[r2SCAN meta-GGA] BiRuO4 in C2/c, for T = 600 K: frequency at 50% cumulative lattice thermal conductivity for 100 nm grains = 73 cm^-1, frequency at 90% cumulative lattice thermal conductivity for 100 nm grains = 318 cm^-1
[r2SCAN meta-GGA] SnSi2As4 in P-42m, at 300 K: frequency at 50% cumulative lattice thermal conductivity for 100 nm grains = 64 cm^-1, frequency at 90% cumulative lattice thermal conductivity for 100 nm grains = 157 cm^-1
[r2SCAN meta-GGA] BaBiO(BO3) in Pnma, for T = 600 K: frequency at 50% cumulative lattice thermal conductivity for 100 nm grains = 47 cm^-1, frequency at 90% cumulative lattice thermal conductivity for 100 nm grains = 216 cm^-1
[r2SCAN meta-GGA] Ruddlesden–Popper Ba3Sn2O7, for T = 600 K: frequency at 50% cumulative lattice thermal conductivity for 100 nm grains = 75 cm^-1, frequency at 90% cumulative lattice thermal conductivity for 100 nm grains = 311 cm^-1